- Cm4Si3S12 (space group R3c): DFT (r2SCAN) net magnetisation 0.00 μB per formula unit
- SrCoCmSbO6 (space group Cm): r²SCAN+U net magnetisation 0.00 μB per formula unit
- SrCuCmSe3 (space group Cmcm): r²SCAN+rVV10 net magnetisation 0.00 μB per formula unit